Sn2ZnMo3V6 in Immm, #71, in the V6Mo3Al2Zn lattice; DFT (PBEsol); lowest optical phonon at the zone centre (negative if imaginary) -66.11 cm⁻¹
Ni2LaSbP in P4/nmm, #129; DFT (r2SCAN); colour CIELAB (L*) 74; colour CIELAB (a*) 0.00; colour CIELAB (b*) 3; colour CIELAB (C*) 3
Bi9Te in R3m, #160; r²SCAN+rVV10, for the best-conducting or the mean polarisation; energy of the lowest plasmon for the best-conducting or the mean polarisation 13.88 eV
AlLaCaS4 in P2_1/m, #11; DFT (r2SCAN); hole mass (harmonic mean over directions) 0.675 m_e
Be2MgSeS2 in Cc, #9, -1.2% strain applied along the [001] axis; CHGNet 0.3.0+D3(BJ) (machine-learned potential); energy relative to the unstrained cell 0.487 meV/atom; uniaxial stress, positive in tension -0.799 GPa
Np2Cs2O7 in C2/m, #12; hybrid DFT (HSE06); sizes of the largest moments within atomic spheres (Np) 0.85 μB
Mo2Ru5SiB2 in P4/mbm; DFT (r2SCAN); nearest neighbours (Ru–B) 2.16 Å; nearest neighbours (Ru–Si) 2.48 Å; nearest neighbours (Mo–B) 2.55 Å
orthorhombic BaPdS2(010) with a tetragonal TiAl3(112) overlayer; r²SCAN+rVV10 with HSE06 band edges (remark: this method failed a lab check: a barrier's change between two metals on one substrate); electron barrier 0.14 eV; hole barrier 1.06 eV
InSrCs2Sb2 in Ibam, #72; r²SCAN+rVV10; states at the Fermi level 0.28 per eV per atom
RaRb6I8 in Fm-3m, #225; r²SCAN+rVV10; electrons per atom (filled shells, Rb 4p) 6.0; band centre from the valence band top (filled shells, Rb 4p) -9.37 eV; electrons per atom (filled shells, I 5p) 5.8; band centre from the valence band top (filled shells, I 5p) -0.45 eV
Rh2CrTe4 in C2/m, #12, biaxially strained by -3% in the (100) plane, cell otherwise fixed; BEEF-vdW; magnetic moment 0.34 μB/atom
V2H in C222, #21; DFT (PBEsol); Poisson's ratio (Hill average) 0.390; longitudinal speed of sound in a polycrystal 6.645 km/s; transverse speed of sound in a polycrystal 2.818 km/s; elastic Debye temperature 448.0 K